Calculated properties

At the DFT (r2SCAN) level, CoNi₂Pd₆ [Fmmm, #69] shows a magnetic moment per formula unit of 6.07 μB.
At the DFT (r2SCAN) level, TaPt₇ [P-6m2, #187] shows a magnetic moment per formula unit of 0.00 μB.
At the WC level, BaCaMn₄Bi₄ [Pm, #6] (remark: not the ground state) shows a magnetic moment per formula unit of 13.62 μB.
According to r2SCAN+rVV10, La₂ScSi₂ [P4/mbm, #127] has a magnetic moment per formula unit of 0.41 μB.
At the DFT (r2SCAN) level, CoNi2 [P-3m1] shows a magnetic moment per formula unit of 3.18 μB.
According to r2SCAN+rVV10, magnesium thioaluminate [P-3m1, #164] has a magnetic moment per formula unit of 0.00 μB.
According to DFT (PBEsol), Cs₂AgTiF₆ [Fm-3m, #225] (remark: another spin order may be lower) has a magnetic moment per formula unit of 1.00 μB.
At the DFT (r2SCAN) level, defect chalcopyrite zinc thiogallate [I-4, #82] shows a magnetic moment per formula unit of 0.00 μB.
According to DFT (r2SCAN), Ag₂Sc₂PaS₆ [C2/m, #12] has a magnetic moment per formula unit of 0.00 μB.
At the hybrid DFT (HSE06) level, lead cobalt tungstate [Fm-3m, #225] (remark: another spin order may be lower) shows a magnetic moment per formula unit of 3.0 μB.
At the WC level, MgVO₃ [Cmcm, #63] (remark: other calculations of this phase find no net moment) shows a magnetic moment per formula unit of 1.0 μB.
At the DFT (PBEsol) level, Hf₃B₄ [Immm, #71] shows a magnetic moment per formula unit of 0.00 μB.
At the PBEsol+SOC level, Ba2CoPO6 [Fm-3m] (remark: another spin order may be lower) shows a magnetic moment per formula unit of 4.00 μB.
At the r2SCANh level, YFe3 [R-3m] shows a magnetic moment per formula unit of 6.65 μB.
According to DFT (r2SCAN), MoO3 [P2/c] has a magnetic moment per formula unit of 0.00 μB.
At the DFT (r2SCAN) level, CdI2-type zirconium ditelluride shows a magnetic moment per formula unit of 0.00 μB.